Calculations on tetragonal LaYAgAl [P4mm] (keeping the LaYAgZn lattice) with r²SCAN yield a density of states within about 0.2 eV of the Fermi level of 0.732 states/eV per atom, a mean Fermi velocity of 3.128 10⁵ m/s, a Drude plasma energy (mean over directions) of 3.414 eV, a Drude plasma energy (in the basal plane) of 3.622 eV, a Drude plasma energy (along c) of 2.954 eV and a resistivity times mean free path, ρλ (mean over directions) of 17.57 10⁻¹⁶ Ω m².

With PBEsol, we obtain for orthorhombic PdSe2F [C2221] a density of states within about 0.2 eV of the Fermi level of 0.546 states/eV per atom, a shear modulus (Hill average) of 12.68 GPa, a Young's modulus (Hill average) of 36.01 GPa, a Poisson's ratio (Hill average) of 0.420, a longitudinal speed of sound in a polycrystal of 3.800 km/s and a transverse speed of sound in a polycrystal of 1.410 km/s.